DFT results

- palladium selenide Pd3Se4 (No. 12): r2SCAN meta-GGA logarithmic moment ω_log of the Eliashberg spectral function at the r2SCAN level 11.9 meV, defect-free London length λ_L with the r2SCAN functional 69 nm, ξ_clean (r²SCAN) 619 nm, twice the first moment of the Eliashberg function α²F(ω) in r2SCAN 101 meV²